First-principles data

Calculations on the (010) surface of HgSnS (P21/m) (11.9 Å film) with r²SCAN (remark: doubtful: it includes the strain energy of another functional's geometry) yield a surface energy σ of 0.30 J/m2. Calculations on the NbPdSi (001) surface (#62) (top layer Nb, then Si) with r²SCAN yield a surface energy σ of 2.37 J/m2. With r²SCAN, we obtain for the Ca2Co6P5 (103) surface (#139) (top layer half a plane of Co, then half a plane of P, P, half a plane of Co and P) a surface energy σ of 1.48 J/m2. With r²SCAN, we obtain for the BaBeGeO4 (201) surface (#33) a surface energy σ of 0.89 J/m2. Calculations on the YIn(BO3)2 (01-12) surface (#148) (top layer half a plane of O, then half a plane of B2O2, half a plane of O and YIn) with r²SCAN yield a surface energy σ of 1.10 J/m2. Calculations on the (10-10) surface of AgAu6Sc7O14 (P63/m) with r²SCAN yield a surface energy σ of 1.05 J/m2. With r2SCAN+rVV10, we obtain for the AlOCl (010) surface (#29) (top layer Cl, then Al) a surface energy σ of 0.09 J/m2. With r2SCAN+rVV10, we obtain for the HfZrOs2 (100) surface (#225) a surface energy σ of 3.19 J/m2.